formula  symmetry  theory  barium orbital moment m_orb for S ∥ c [Bohr magnetons]  orbital moment μ_L of Ba for spins parallel to the a axis [Bohr magnetons]
tetragonal BaFeSi3  I4mm  r2SCAN + SOC  -0.002  -0.001